Simulation summary

| Compound | Space group | Case | Theory | Remark | Result |
|---|---|---|---|---|---|
| monoclinic BaCoN3 | C2/m, #12 | - | r2SCAN | - | shear modulus 12.5 GPa; Young's modulus 34.3 GPa; Poisson ratio 0.37; density 4.20 g/cm³; hydrostatic bulk modulus 40.9 GPa; universal anisotropy index 2.4 |
| junction between InxGa1−xAs (x = 0.125) and Al0.0625Ga0.9375As0.625Sb0.375 (substrate: GaAs(001)) | - | - | HSE06 + SOC | - | electron barrier from the first layer into the second 0.300 eV; hole barrier from the first layer into the second -0.460 eV; calculated first layer's gap 1.09 eV; calculated second layer's gap 0.930 eV |
| orthorhombic BaCaRh2In4 | Amm2, #38 | - | r2SCAN | - | states at the Fermi level 0.46 per eV per atom |
| monoclinic La3CoGe | P21/m, #11 | - | r2SCAN | - | plasma frequency 2.48 eV; rms Fermi velocity 2.73 ×10⁵ m/s; resistivity times mean free path 23.2 ×10⁻¹⁶ Ω m²; lowest plasma frequency 1.95 eV; highest plasma frequency 3.12 eV; resistivity times mean free path along best axis 15.8 ×10⁻¹⁶ Ω m² |
| orthorhombic TaWV2P4 | Fmm2, #42 | - | PBEsol | - | elastic Debye temperature 543.7 K |
| monoclinic Bi2Mo3O12 | P21/c, #14 | oxygen-site nitrogen, 4e (0.38, 0.21, 0.43) | r2SCAN with HSE06 band edges | further charges may be stable | emission width at 300 K (electron capture at charge 0) 0.64 eV |
| thortveitite-type Mg2P2O7 | - | hydrogen in an interstitial position, defect formation energy minimized over growth conditions | r2SCAN with HSE06 band edges | - | formation energy with Fermi level in mid gap 1.60 eV |
| Zr5Si4 | R-3m | +0.75% biaxial strain in the (0001) plane | PBEsol | - | volume 20 Å³ per atom |
| tetragonal Mg6RhAg | I4/mmm, #139 | neutral rhodium on the magnesium site (13-fold site), 72-site supercell | HISS | - | density of states within about 0.4 eV of the Fermi level 0.294 states/eV per atom |
| tetragonal HfAuIn2 | P4/mmm, #123 | - | r2SCAN | - | field gradient's asymmetry (Hf) 0.00; field gradient Vzz (In) 15.8 ×10²¹ V/m²; field gradient's asymmetry (In) 0.00 |
| hexagonal La5Ge3 | P63/mcm, #193 | - | LAK | - | magnetic moment 0.1 μB per atom |
| tetragonal Mn2Fe4SiGe | P4/mmm, #123 | superlattice with a 1 + 1 repeat | PBEsol | - | volume 11 Å³ per atom |
| Ca4In3Al | P4/mmm | - | r2SCAN | - | electrons per atom (filled shells, In 5s) 1.6; band centre from the Fermi level (filled shells, In 5s) -5.30 eV; electrons per atom (filled shells, In 5p) 2.7; band centre from the Fermi level (filled shells, In 5p) -1.59 eV; electrons per atom (filled shells, Al 3p) 2.7; band centre from the Fermi level (filled shells, Al 3p) -1.49 eV |
| hexagonal Cs3AuO | P63/mmc, #194 | - | r2SCAN | - | magnetic moment 0.0 μB per atom |
| orthorhombic ScCuSi2 | Cmcm, #63 | - | r2SCAN | - | electrons per atom (filled shells, Sc 3d) 2.0; band centre from the Fermi level (filled shells, Sc 3d) -2.54 eV; electrons per atom (filled shells, Cu 3d) 9.7; band centre from the Fermi level (filled shells, Cu 3d) -4.41 eV; electrons per atom (filled shells, Si 3p) 3.2; band centre from the Fermi level (filled shells, Si 3p) -4.60 eV |
| orthorhombic K2Pd3Te4 | Fmmm, #69 | tellurium-site arsenic, on 1 of 16 sublattice sites | r2SCAN+D3(BJ) | - | calculated gap between filled and empty levels 0.000 eV |
| monoclinic ordered HfS1.5Se0.5 | P21/m, #11 | - | HSE06+D3(BJ) | - | calculated widest gap near the Fermi level 1.597 eV; calculated gap between filled and empty levels 1.597 eV |
| tetragonal La2Lu2SiGeO | I4mm, #107 | - | r2SCAN+rVV10 | - | volume 23 Å³ per atom |
| monoclinic In3GaP2As2 | C2, #5 | - | HSE06 | doubtful: the cell may not be fully relaxed | energy relative to the Amm2 order -0.424 meV/atom |
| monoclinic Au2P3 | C2/m, #12 | holes | HSE06 + SOC | - | highest power factor over relaxation time (with a coefficient of at least 100 microvolt per K, 600 K) 21 ×10¹⁰ W/(m K² s) |
| cubic Tb4Ir7Ge6 | Im-3m, #229 | - | r2SCAN | metallic, and in good metals electrons carry most of the heat | bulk over shear modulus 1.65; longitudinal sound speed 4.76 km/s; transverse sound speed 2.76 km/s; mean sound speed 3.06 km/s; Debye temperature 353 K; minimum lattice thermal conductivity 0.86 W/(m K) |
| Ba2ThS4 | Pbam | - | r2SCAN+rVV10 | - | electron density of states mass 0.74 m_e; effective density of conduction states at 300 K 1.6e+19 per cm³; distance to the next conduction band 0.30 eV; hole mass 2.3 m_e; hole density of states mass 3.0 m_e; effective density of valence states at 300 K 1.3e+20 per cm³ |
| cubic Cu2O | Pn-3m, #224 | complex of oxygen-site chlorine and copper-site magnesium | HSE06 | Cl_O–Mg_Cu can rearrange into a lower defect; the host may rearrange around Cl_O(-1) | binding energy (positive if they attract) (Cl_O(-1) + Mg_Cu(0) → Cl_O–Mg_Cu(-1)) 0.72 eV |
| tetragonal Y2ZrN3 | I4/mmm, #139 | - | r2SCAN | - | permittivity at 633 nm (ε1) 0.29; permittivity at 633 nm (ε2) 0.68 |